orthorhombic BaCeNiS3 in Cmcm; DFT (r2SCAN); E_above_hull: 20 meV atom⁻¹; E_coh: 5.16 eV atom⁻¹; volumetric mass density: 5.13 g cm⁻³
orthorhombic EuAl in Pmmn; DFT (r2SCAN); spontaneous magnetization: 1.58 T; P(EF): 58 %